[GGA-PBE] Zr2OsCu (P4/mmm): unit cell volume = 70.58 Å³, number of atoms in the cell = 4, volume per atom = 17.65 Å³
[GGA-PBE] rhombohedral Hf₂Zr₂CN₂ (R3m): volume of the conventional unit cell (hexagonal axes, Z = 3) = 291.3 Å³
[GGA-PBEsol] trigonal Mg₃SeTe₂ (P3̄m1): volume of the conventional unit cell (6 atoms) = 143.0 Å³
[PET-MAD-S 1.6 (machine-learned potential)] monoclinic ScGaAl₂N₄ (Pm): unit cell volume = 92.75 Å³, number of formula units Z = 1
[LDA] wurtzite mercuric sulfide: volume of the conventional unit cell = 98.75 Å³, number of atoms in the cell = 4
[MACE-MPA-0 (machine-learned potential)] monoclinic PtNiSi₂ (Pm): volume of the unit cell = 220.0 Å³, number of formula units Z = 4
[r²SCAN+rVV10] monoclinic YBi₂SbTe₆ (P2/m): volume of the unit cell (Z = 2) = 691.8 Å³
[r²SCAN+rVV10] cubic Sr₃GeN (Pm3̄m): cell volume = 134.9 Å³, number of formula units Z = 1
[r²SCAN] trigonal BaOsTeO₆ (P312): unit-cell volume = 140.8 Å³, number of atoms in the cell = 9
[GGA-PBEsol] Ga6AsSb5 (Pmm2): volume of the unit cell (Z = 1) = 330.7 Å³, volume per atom = 27.56 Å³
[r²SCAN] orthorhombic palladium phosphide sulfide (Pbcn): conventional cell volume = 449.8 Å³, number of formula units Z = 8, volume per atom = 18.74 Å³
[GGA-PBEsol] hexagonal HoPtIn (P6̄2m): cell volume (Z = 3) = 187.3 Å³
[LDA] rhombohedral NiGaSb (R3̄m): cell volume (hexagonal axes) = 311.7 Å³, number of formula units Z = 6, volume per atom = 17.31 Å³
[OFR2] MnRu3Ga2 (P-3m1): unit cell volume (Z = 1) = 78.76 Å³, volume per atom = 13.13 Å³
[r²SCAN] MgHg2SSe2 (Immm): volume of the unit cell = 264.9 Å³, number of atoms in the cell = 12, volume per atom = 22.08 Å³
[PET-OMat-S (machine-learned potential)] monoclinic Pt₂Ag (P2/m): unit cell volume (Z = 2) = 96.92 Å³